First-principles data

| Crystal | Space group | Functional | Distance to the convex hull [meV atom⁻¹] | Cohesive energy (E_coh) [eV/atom] | ρ [g/cm^3] | measured |
|---|---|---|---|---|---|---|
| elpasolite Cs2NaYBr6 | Fm-3m | r2SCAN+rVV10 | 0.0 | 3.70 | 4.04 | Cs2NaYBr6 (Fm-3m): density 3.9 g/cm³ (Ce-doped) |
| C12H14CdN4O7S | Cc | r2SCAN+rVV10 | 421 | 4.56 | 1.94 | - |
| Cs2EuF5 | C2/m | DFT (r2SCAN) | 2 | 4.46 | 4.89 | - |
| LiSrScBr6 | P-31c | r2SCAN+rVV10 | 32 | 3.89 | 3.84 | - |